Computed values

cubic GaCu₃ (Fm3̄m, cubic); r2SCAN; unit cell volume (Z = 4) 194.9 Å³
orthorhombic Rh₅Zr₃ (Cmcm, orthorhombic); r2SCAN; unit cell volume 526.4 Å³; number of atoms in the cell 32
tetragonal ordered ZrSn₀.₅Ge₀.₅O₄ (I4̄2m, tetragonal); MACE-MPA-0+D3(BJ) (machine-learned potential); unit cell volume (24 atoms) 266.2 Å³
tetragonal NiAgCs₂F₆ (I4/mmm, tetragonal); r²SCAN+U; unit-cell volume (20 atoms) 327.4 Å³; volume per atom 16.37 Å³